Simulation summary

| formula | space group | case | functional | transition level above valence band (+1/0) [eV] | transition level below conduction band (+1/0) [eV] |
|---|---|---|---|---|---|
| zinc tin antimonide | I-42d | Sb-on-Sn antisite | HSE06 | 0.57 | 0.00 |